Formula; Space group; Method; Remark; Result
TiRu2Ni; I-4m2; GAM; -; "volume of the conventional unit cell 107.8 Å³; number of formula units Z 2"
Ce2CuGa3; P6/mmm; r2SCAN meta-GGA; -; volume of the conventional unit cell (Z = 2) 266.0 Å³
BaYbPBr; R3m; PET-OMat-S (machine-learned potential); doubtful: it relaxed to a cell whose proportions differ from the given one's by over 8%; "volume of the conventional unit cell (hexagonal axes) 352.9 Å³; number of atoms in the cell 12"
HfZn2Si; P4/mmm; vdW-DF2; -; "volume of the conventional unit cell 69.30 Å³; number of atoms in the cell 4"